{"compound": "hexagonal CaCuP", "space_group": "P63/mmc, #194", "system": "Sm atom occupying a Ca lattice site (Sm_Ca)", "method": "r²SCAN with HSE06 band edges", "non-4f unpaired-electron count for net charge +1": 0.00, "non-4f unpaired-electron count for net charge 0": 1}
{"compound": "tetragonal strontium tungstate (SrWO4)", "space_group": "P4/nbm, #125", "system": "Sm atom occupying a Sr lattice site (Sm_Sr)", "method": "r²SCAN with HSE06 band edges", "remark": "further charges may be stable", "non-4f unpaired-electron count for net charge +1": 0.00, "non-4f unpaired-electron count for net charge 0": 1}
{"compound": "rhombohedral KS2Tb", "space_group": "R-3m, #166", "system": "Tb vacancy defect (Vac_Tb)", "method": "r²SCAN+rVV10 with HSE06 band edges", "remark": "further charges may be stable", "non-4f unpaired-electron count for net charge +3": 0.00, "non-4f unpaired-electron count for net charge +1": 0.00, "non-4f unpaired-electron count for net charge -2": 1, "non-4f unpaired-electron count for net charge -3": 0.00}
{"compound": "HoAsO4", "space_group": "I41/amd", "system": "Ce on Ho's site", "method": "r²SCAN with HSE06 band edges", "non-4f unpaired-electron count for net charge +1": 0.00, "non-4f unpaired-electron count for net charge 0": 1, "non-4f unpaired-electron count for net charge -2": 1, "non-4f unpaired-electron count for net charge -3": 0.00}
{"compound": "triclinic B2MoO9Pr2", "space_group": "P-1, #2", "system": "Zr atom occupying a Pr lattice site (Zr_Pr), lattice site 2i, frac. coords [0.34, 0.29, 0.95]", "method": "r²SCAN with HSE06 band edges", "remark": "further charges may be stable", "non-4f unpaired-electron count for net charge +1": 0.00, "non-4f unpaired-electron count for net charge 0": 1}
{"compound": "rhombohedral O2RbSm", "space_group": "R-3m, #166", "system": "Eu atom occupying a Sm lattice site (Eu_Sm)", "method": "r²SCAN with HSE06 band edges", "non-4f unpaired-electron count for net charge +2": 4, "non-4f unpaired-electron count for net charge +1": 5, "non-4f unpaired-electron count for net charge 0": 6, "non-4f unpaired-electron count for net charge -1": 7}
{"compound": "rhombohedral AsCa8I4P3", "space_group": "R-3m, #166", "system": "Pr atom occupying a Ca lattice site (Pr_Ca), 6c lattice site at (0, 0, 0.27) in reduced coordinates", "method": "r²SCAN+rVV10 with HSE06 band edges", "remark": "further charges may be stable", "non-4f unpaired-electron count for net charge +1": 0.00, "non-4f unpaired-electron count for net charge 0": 1}
{"compound": "monoclinic B2O6TiZn", "space_group": "P21/c, #14", "system": "Pr atom occupying a Zn lattice site (Pr_Zn)", "method": "r²SCAN with HSE06 band edges", "remark": "further charges may be stable", "non-4f unpaired-electron count for net charge +1": 0.00, "non-4f unpaired-electron count for net charge 0": 1}
{"compound": "cubic Ca6HfO8", "space_group": "Fm-3m, #225", "system": "Pm atom occupying a Ca lattice site (Pm_Ca)", "method": "r²SCAN with HSE06 band edges", "remark": "further charges may be stable", "non-4f unpaired-electron count for net charge +1": 0.00, "non-4f unpaired-electron count for net charge 0": 1}
{"compound": "double perovskite O6SbSmSr2", "system": "Sm vacancy defect (Vac_Sm)", "method": "r²SCAN with HSE06 band edges", "non-4f unpaired-electron count for net charge +3": 0.00, "non-4f unpaired-electron count for net charge +1": 0.00, "non-4f unpaired-electron count for net charge 0": 1, "non-4f unpaired-electron count for net charge -1": 0.00, "non-4f unpaired-electron count for net charge -2": 1, "non-4f unpaired-electron count for net charge -3": 0.00}